Computed values

FeN (iron mononitride) [I4/mmm]; PBEsol; conventional cell volume (4 atoms) 32.31 Å³; volume per atom 8.076 Å³
CsS$_{2}$Y [R3m]; rSCAN; unit cell volume (hexagonal axes, 12 atoms) 349.4 Å³
LiInSeS [I212121]; rev-vdW-DF2; cell volume V (16 atoms) 395.8 Å³
B$_{2}$Ba$_{2}$CaS$_{3}$Se$_{3}$ [P1]; HSE06; unit cell volume (11 atoms) 286.0 Å³
Cu$_{2}$ScY$_{3}$ [Pmc2$_{1}$]; r²SCAN; volume of the conventional unit cell (12 atoms) 291.4 Å³; volume per atom 24.28 Å³
SrSnO$_{3}$ (strontium stannate) [P4/mbm]; PBE; unit-cell volume (Z = 2) 138.0 Å³
AuBr$_{3}$I$_{4}$Rb$_{8}$ [R$\bar{3}$m]; r²SCAN+rVV10; cell volume (hexagonal axes, 48 atoms) 2124 Å³; volume per atom 44.25 Å³
CdNa$_{4}$S$_{3}$ [Imm2]; r²SCAN; cell volume V (Z = 2) 391.0 Å³
AlHf2NbO8 [I-4m2]; AM05; unit cell volume 286.8 Å³; number of formula units Z 2
Ga$_{4}$SSe$_{3}$Te$_{2}$ [Cm]; HSE06; unit cell volume 574.3 Å³; number of formula units Z 2
Ca$_{2}$PbSe$_{3}$SrTe [Pm]; PET-MAD-S 1.6 (machine-learned potential); volume of the conventional unit cell 237.9 Å³; number of atoms in the cell 8
Fe$_{7}$Pd$_{6}$ [Pbam]; r²SCAN; unit-cell volume (26 atoms) 351.5 Å³
N$_{6}$Pb$_{2}$Sr$_{7}$V$_{2}$ [C2/m]; r²SCAN+rVV10; unit cell volume 744.9 Å³; number of atoms in the cell 34
Mn$_{3}$Ta$_{2}$Ti [P4/mmm]; PBEsol; volume of the conventional unit cell 81.00 Å³; number of atoms in the cell 6
Co$_{2}$NiSc$_{2}$Si [Cmcm]; r²SCAN; unit cell volume 327.8 Å³; number of atoms in the cell 24; volume per atom 13.66 Å³
TaNbN2 [P-6]; PBE; unit cell volume 138.2 Å³; number of formula units Z 3